DFT results

## sodium cadmium orthophosphate (#62)
DFT (r2SCAN) results
electric field gradient Vzz at P: -1.14 ×10²¹ V/m²
EFG asymmetry parameter η at the P site: 0.58

## Sc5Bi4S (I4/mmm)
HSEsol results
calculated Eg: 0.00 eV